[r²SCAN+rVV10] amorphous B68H27N5 at 1.439 g/cm³ (remark: a learned potential made the glass; this method failed its lab check; its conductivities tend to be low): Allen-Feldman thermal conductivity (600 K) = 0.741 W/(m K)